Simulation summary

According to MACE-MPA-0 (machine-learned potential), ordered Sn0.2Ge0.7Si0.1 (space group Cm, monoclinic) has a cell volume (20 atoms) of 501.6 Å³.

At the MACE-MPA-0 (machine-learned potential) level, Li7TaO6 (space group R3, rhombohedral) shows a unit cell volume (hexagonal axes) of 402.3 Å³, a number of formula units Z of 3 and a volume per atom of 9.579 Å³.

According to DFT (r2SCAN), Ba3NiO5 (space group I4/mcm) has a unit-cell volume (Z = 4) of 612.7 Å³.

At the r²SCAN+rVV10 level, titanium(IV) sulfide (space group Pnma, orthorhombic) shows a volume of the conventional unit cell of 691.9 Å³ and a number of formula units Z of 12.